Within PBEsol, GaNi5FeMn (Amm2) is found to have a unit cell volume (16 atoms) of 175.9 Å³ and a volume per atom of 10.99 Å³.
Al3GaIn3As7 (R3m) was studied in MACE-MPA-0 (machine-learned potential), where its conventional cell volume (hexagonal axes, Z = 3) equals 1090 Å³.
cobalt metastannate (R-3) was studied in PBEsol (remark: not the ground state), where its conventional cell volume (hexagonal axes) equals 336.3 Å³, its number of formula units Z equals 6 and its volume per atom equals 11.21 Å³.
Within r2SCAN+SOC, CuNb5 (P2/m) is found to have a unit cell volume of 102.1 Å³ and a number of atoms in the cell of 6.
Within r2SCAN, Cd2BiSbO6 (R3) is found to have a conventional cell volume (hexagonal axes) of 414.3 Å³ and a number of formula units Z of 3.
C14H14Cl2N2OZn (P-1) was studied in r2SCAN+D3(BJ), where its unit-cell volume (68 atoms) equals 717.6 Å³.
ordered Si1.5Ge3.5C (Cm) was studied in r2SCAN, where its cell volume V equals 433.8 Å³, its number of atoms in the cell equals 24 and its volume per atom equals 18.07 Å³.
C40 tantalum digermanide was studied in CHGNet 0.3.0 (machine-learned potential), where its volume of the unit cell (9 atoms) equals 147.6 Å³ and its volume per atom equals 16.40 Å³.
Within PBEsol, PdCu2Cr (P4/mmm) is found to have a unit cell volume of 51.60 Å³, a number of atoms in the cell of 4 and a volume per atom of 12.90 Å³.
VTiSi2 (Pmmm) was studied in PBEsol, where its unit cell volume equals 53.39 Å³ and its number of atoms in the cell equals 4.
L10 PtCo (P4/mmm) was studied in PBE, where its volume of the conventional unit cell (Z = 1) equals 26.99 Å³.
PdBr4 (I4_1md) was studied in r2SCAN, where its unit cell volume equals 544.2 Å³, its number of formula units Z equals 4 and its volume per atom equals 27.21 Å³.
CuMg7O8 (R-3m) was studied in r2SCAN, where its cell volume V (hexagonal axes) equals 444.2 Å³ and its number of formula units Z equals 3.
Hg2OHCl (Cm) was studied in r2SCAN, where its cell volume (10 atoms) equals 210.7 Å³ and its volume per atom equals 21.07 Å³.
Within r2SCAN, Li2PdF3Cl (Amm2) is found to have a unit-cell volume of 196.3 Å³ and a number of atoms in the cell of 14.
Within optB86b-vdW+U, GaHgO2 (P4mm) is found to have a volume of the unit cell of 59.03 Å³, a number of atoms in the cell of 4 and a volume per atom of 14.76 Å³.
AlCu2W (P4/mmm) was studied in PBEsol, where its conventional cell volume (Z = 1) equals 51.94 Å³.
Ca2AgSn (Fm-3m) was studied in PET-OMAD-S (machine-learned potential), where its unit cell volume (16 atoms) equals 408.6 Å³.
nickel oxide (Fm-3m) was studied in rVV10, where its volume of the unit cell (8 atoms) equals 75.36 Å³ and its volume per atom equals 9.420 Å³.
Within HSE06, Zn2HgMgS4 (R3m) is found to have a unit-cell volume (hexagonal axes) of 529.6 Å³ and a number of formula units Z of 3.
Zr2HfSe6 (I4/mmm) was studied in MACE-MPA-0 (machine-learned potential), where its cell volume (Z = 2) equals 426.3 Å³.
Within r2SCAN, V3Mg2O8 (P6_3mc) (remark: doubtful: the cells may differ in a second way, such as a distortion that only some of them made, so their differences needn't come from the stated change) is found to have a volume of the unit cell of 268.9 Å³ and a number of atoms in the cell of 26.
Within PBE, AuTa6Sb (Pm-3) is found to have a conventional cell volume (Z = 1) of 146.7 Å³.
Within rVV10, MnPb2I6 (P-31m) is found to have a cell volume V (Z = 1) of 362.1 Å³ and a volume per atom of 40.23 Å³.
Within PBEsol, HfMoSi (Pnma) is found to have a unit cell volume of 194.0 Å³ and a number of atoms in the cell of 12.
Hf2PS2 (R-3m) was studied in r2SCAN, where its cell volume (hexagonal axes, Z = 3) equals 317.9 Å³ and its volume per atom equals 21.19 Å³.
Within PET-OMat-S (machine-learned potential), manganese bismuth (P6_3/mmc) is found to have a volume of the unit cell (4 atoms) of 92.67 Å³.
Within r2SCAN, CuZnMg2O4 (Pm) is found to have a unit-cell volume (Z = 1) of 97.71 Å³ and a volume per atom of 12.21 Å³.
Within r2SCAN, SnKGeH (R3m) is found to have a unit cell volume (hexagonal axes) of 311.8 Å³, a number of formula units Z of 3 and a volume per atom of 25.98 Å³.
Within r2SCAN, SnLaLi2 (Fm-3m) is found to have a cell volume (16 atoms) of 347.5 Å³.
Within r2SCAN, Zr3SrCS5 (Pbam) is found to have a unit cell volume of 822.0 Å³ and a number of atoms in the cell of 40.
Within r2SCAN, Rh6CuNiAl4 (I4/mmm) is found to have a volume of the unit cell of 311.9 Å³ and a number of atoms in the cell of 24.